Task: estimate the r²SCAN result for orthorhombic Sc<sub>2</sub>InAl<sub>2</sub> (Cmmm, No. 65).
Answer: avg. Bader charge (Sc) 1.33 e, avg. Bader charge (In) -1.22 e and avg. Bader charge (Al) -0.72 e

Q: What does r2SCAN+U give for Ba2BiCoO5 (Cmc21)?
A: The avg. Bader charge (Ba) is 1.56 e, the avg. Bader charge (Bi) is 1.80 e, the avg. Bader charge (Co) is 1.54 e and the avg. Bader charge (O) is -1.29 e.

Q: What does r²SCAN give for orthorhombic Y<sub>2</sub>Pd<sub>3</sub>Ga<sub>5</sub> (Ibam, No. 72)?
A: The avg. Bader charge (Y) is 1.73 e, the avg. Bader charge (Pd) is -1.02 e and the avg. Bader charge (Ga) is -0.08 e.

Q: What does r2SCAN+U give for monoclinic Sr<sub>2</sub>GdWO<sub>6</sub> (C2/m, No. 12)?
A: The avg. Bader charge (Sr) is 1.62 e, the avg. Bader charge (Gd) is 2.11 e, the avg. Bader charge (W) is 2.87 e and the avg. Bader charge (O) is -1.37 e.

Task: estimate the r²SCAN result for orthorhombic Zr<sub>3</sub>Rh<sub>2</sub>PdZnAl<sub>2</sub> (Amm2, No. 38).
Answer: avg. Bader charge (Zr) 1.60 e, avg. Bader charge (Rh) -2.27 e, avg. Bader charge (Pd) -2.37 e, avg. Bader charge (Zn) -0.23 e and avg. Bader charge (Al) 1.18 e

Task: estimate the r2SCAN+rVV10 result for triclinic ordered AuBr<sub>1.5</sub>Cl<sub>0.5</sub> (P-1, No. 2).
Answer: avg. Bader charge (Au) 0.42 e, avg. Bader charge (Br) -0.16 e and avg. Bader charge (Cl) -0.38 e

Task: estimate the r2SCAN+U result for monoclinic Li<sub>4</sub>FeSi<sub>2</sub>O<sub>7</sub> (Cc, No. 9).
Answer: avg. Bader charge (Li) 0.90 e, avg. Bader charge (Fe) 1.41 e, avg. Bader charge (Si) 3.30 e and avg. Bader charge (O) -1.66 e

Task: estimate the r²SCAN result for orthorhombic Mn<sub>2</sub>Pd<sub>3</sub>In (Cmmm, No. 65).
Answer: avg. Bader charge (Mn) 0.79 e, avg. Bader charge (Pd) -0.71 e and avg. Bader charge (In) 0.54 e

Q: What does r2SCAN+rVV10 give for monoclinic C<sub>7</sub>H<sub>12</sub>N<sub>4</sub>O<sub>5</sub> (P2<sub>1</sub>, No. 4)?
A: The avg. Bader charge (C) is 0.69 e, the avg. Bader charge (H) is 0.24 e, the avg. Bader charge (O) is -1.19 e and the avg. Bader charge (N) is -0.44 e.

Q: What does r²SCAN give for rhombohedral La<sub>3</sub>Ni<sub>2</sub>Al<sub>7</sub> (R-3m, No. 166)?
A: The avg. Bader charge (La) is 1.16 e, the avg. Bader charge (Ni) is -2.24 e and the avg. Bader charge (Al) is 0.14 e.

Task: estimate the r²SCAN result for Ag2(BF4)F2 (Pmc21).
Answer: avg. Bader charge (Ag) 1.08 e, avg. Bader charge (B) 2.52 e and avg. Bader charge (F) -0.78 e

Task: estimate the r²SCAN result for orthorhombic CeCr<sub>2</sub>IO<sub>8</sub> (Cmmm, No. 65).
Answer: avg. Bader charge (Ce) 2.40 e, avg. Bader charge (Cr) 1.90 e, avg. Bader charge (I) 3.04 e and avg. Bader charge (O) -1.16 e